formula  symmetry  theory  remark  result
ZnTa₃Ga  Cmmm, No. 65  PET-OMat-S (machine-learned potential)  -  volume of the unit cell 334.0 Å³; number of formula units Z 4; volume per atom 16.70 Å³
Ca₄TiSiO₈  Cmmm, No. 65  SevenNet-0 (machine-learned potential)  -  volume of the unit cell (Z = 2) 328.0 Å³
Ag₄ZnPd₃O₈  C2/m, No. 12  r²SCAN  -  volume of the unit cell (Z = 2) 418.2 Å³
Ga₂Se₂Te  R3̄m, No. 166  rev-vdW-DF2  -  volume of the unit cell (hexagonal axes, 15 atoms) 356.7 Å³
Mn₈V₃CrIr₄  Pm3̄m, No. 221  PBEsol  doubtful  volume of the unit cell (Z = 1) 204.3 Å³
CuGeAsTe  C2/m, No. 12  r²SCAN  -  volume of the unit cell (Z = 36) 3537 Å³; volume per atom 24.56 Å³
LiPtH2  P4/mmm  r²SCAN  -  volume of the unit cell 35.20 Å³; number of formula units Z 1; volume per atom 8.800 Å³
TaSeS  P3m1  rev-vdW-DF2  -  volume of the unit cell (6 atoms) 124.3 Å³
C₁₂H₁₂Br₂Cl₂AuN₂  P1̄, No. 2  rVV10  -  volume of the unit cell 380.4 Å³; number of atoms in the cell 31
IrAlSi  Cmce, No. 64  r²SCAN  -  volume of the unit cell 714.2 Å³; number of atoms in the cell 48
Cu₂W₄O₁₃  C2/m, No. 12  HSE06  -  volume of the unit cell (38 atoms) 519.5 Å³
In₂ScN₃  Cmc2₁, No. 36  PBE  -  volume of the unit cell 372.5 Å³; number of atoms in the cell 24
Ti₄MoC₅  R3̄m, No. 166  revTPSS  -  volume of the unit cell (hexagonal axes) 302.4 Å³; number of atoms in the cell 30; volume per atom 10.08 Å³
CsHSb2MoO9  P21/c  PBEsol  -  volume of the unit cell 907.7 Å³; number of formula units Z 4
WNbSi  Pmmn, No. 59  PBEsol  -  volume of the unit cell (Z = 2) 93.07 Å³
Mg₂Al₄B₂O₁₁  C2/c, No. 15  r²SCAN  -  volume of the unit cell (Z = 4) 684.8 Å³
Bi₂AlGaO₆  Cm, No. 8  HSE06  -  volume of the unit cell 251.5 Å³; number of formula units Z 2
ZnSc₄N₃  P6₃/mmc, No. 194  r²SCAN  -  volume of the unit cell 217.3 Å³; number of formula units Z 2
Au₂Cu₂Sn  I4mm, No. 107  r2SCAN-L  -  volume of the unit cell 168.9 Å³; number of atoms in the cell 10
Zr₃Te₃SSe₂  Cm, No. 8  r2SCAN+rVV10  -  volume of the unit cell 511.4 Å³; number of formula units Z 2
Ba24W7TeO48  Fm-3m  HSE06  -  volume of the unit cell 5517 Å³; number of formula units Z 4
YRhTe  F-43m  r²SCAN  -  volume of the unit cell (12 atoms) 275.1 Å³; volume per atom 22.93 Å³
NbRhCu  I4mm, No. 107  PBEsol  -  volume of the unit cell (6 atoms) 86.24 Å³
Sc₃RhCo₂  I4/mmm, No. 139  PBEsol  -  volume of the unit cell 363.0 Å³; number of formula units Z 4
K3BiPu2O9  Cm  r²SCAN  -  volume of the unit cell 488.4 Å³; number of atoms in the cell 30
PbNb6S16  Amm2  r²SCAN  -  volume of the unit cell (Z = 2) 1061 Å³
Y2Au2In  Cmmm  PET-MAD-S 1.6 (machine-learned potential)  -  volume of the unit cell 236.5 Å³; number of atoms in the cell 10
BiTaTe₄  R3̄m, No. 166  PBEsol  -  volume of the unit cell (hexagonal axes) 517.4 Å³; number of atoms in the cell 18
Ba2IrH5  I4mm  MACE-MPA-0 (machine-learned potential)  -  volume of the unit cell 269.3 Å³; number of formula units Z 2
ordered Sc₀.₅Al₀.₂₅Ga₀.₂₅N  C2/m, No. 12  HISS  -  volume of the unit cell (16 atoms) 158.6 Å³
ScSbSe₂Te  R3m, No. 160  LDA  -  volume of the unit cell (hexagonal axes) 385.1 Å³; number of formula units Z 3
Mo₂Ru₃Co₃  Amm2, No. 38  PET-OMat-S (machine-learned potential)  -  volume of the unit cell (Z = 2) 207.9 Å³